Crystal  Space group  Theory  Splitting between the top valence band and the next same-spin band [eV]
Cs₂AgC₂O₆  C2/m, No. 12  DFT (r2SCAN)  0.53
CrCaLi₃N₃  R3̄, No. 148  DFT (r2SCAN)  0.00
CrCaTlCl₆  P3̄1c, No. 163  r2SCAN+U+rVV10  0.22
WCsF₆  C2/c, No. 15  r2SCAN+U  0.00